Q: What does MACE-MPA-0 (machine-learned potential) give for Nd2Li3Ag (R-3m)?
A: The cell volume V (hexagonal axes, Z = 3) is 426.5 Å³.

Q: What does PBEsol give for CuSO4 (No. 82)?
A: The cell volume V is 155.5 Å³, the number of formula units Z is 2 and the volume per atom is 12.96 Å³.

Task: estimate the r2SCAN+rVV10 result for K2ThCl6 (No. 147).
Answer: cell volume V (Z = 1) 261.5 Å³

Q: What does HSE06+D3 give for InGaTe2 (No. 160)?
A: The unit-cell volume (hexagonal axes) is 374.8 Å³ and the number of formula units Z is 3.